{"formula": "Nb₂PtNi", "sg": "P4/mmm", "xc": "r²SCAN-L", "unit-cell volume (4 atoms) [Å³]": 61.50}
{"formula": "ZrNi", "sg": "Pnma", "xc": "DFT (PBEsol)", "unit-cell volume (8 atoms) [Å³]": 129.3, "volume per atom [Å³]": 16.16}
{"formula": "SrAg₂SnSi", "sg": "I4mm", "xc": "PET-OMAD-S (machine-learned potential)", "unit-cell volume [Å³]": 220.0, "number of atoms in the cell": 10}
{"formula": "hexagonal rhenium diboride", "xc": "DFT (PBE)", "unit-cell volume (Z = 2) [Å³]": 54.95, "volume per atom [Å³]": 9.158}
{"formula": "ZrTiSe₂Te₂", "sg": "P2/m", "xc": "rev-vdW-DF2", "unit-cell volume [Å³]": 160.8, "number of atoms in the cell": 6, "volume per atom [Å³]": 26.80}
{"formula": "LaAlSiO₅", "sg": "C2/c", "xc": "PBEsol+D3", "unit-cell volume (32 atoms) [Å³]": 361.6, "volume per atom [Å³]": 11.30}
{"formula": "GaAlN2", "sg": "Pmn21", "xc": "DFT (PBE)", "unit-cell volume (8 atoms) [Å³]": 89.61}
{"formula": "Sc2Zr3Ir3Cu2Sn2Sb3", "sg": "R3m", "xc": "r²SCANh", "unit-cell volume (hexagonal axes) [Å³]": 923.4, "number of atoms in the cell": 45}
{"formula": "ordered Cs₁.₅Li₁.₅As", "sg": "R3̄m", "xc": "DFT-LDA", "unit-cell volume (hexagonal axes, 24 atoms) [Å³]": 740.1}
{"formula": "yttrium fluoride (YF₃)", "sg": "Pnma", "xc": "DFT (PBE)", "unit-cell volume (Z = 4) [Å³]": 205.6, "volume per atom [Å³]": 12.85}
{"formula": "KPbIrH6", "sg": "P3m1", "xc": "DFT-LDA", "unit-cell volume [Å³]": 107.2, "number of formula units Z": 1, "volume per atom [Å³]": 11.91}
{"formula": "Sr₆Ga₂N", "sg": "P2₁/c", "xc": "r2SCAN meta-GGA", "unit-cell volume [Å³]": 612.5, "number of atoms in the cell": 18}
{"formula": "Hf₃Zr₅N₈", "sg": "P3m1", "xc": "DFT-LDA", "unit-cell volume [Å³]": 182.8, "number of formula units Z": 1}
{"formula": "NbZr₃Ti₂N₆", "sg": "P3̄m1", "xc": "N12", "unit-cell volume (12 atoms) [Å³]": 127.7, "volume per atom [Å³]": 10.64}
{"formula": "ZrAl₂Mn₃", "sg": "P4/mmm", "xc": "r²SCAN+rVV10", "unit-cell volume [Å³]": 93.22, "number of formula units Z": 1}
{"formula": "body-centered cubic niobium", "xc": "BEEF-vdW", "unit-cell volume [Å³]": 36.41, "number of atoms in the cell": 2}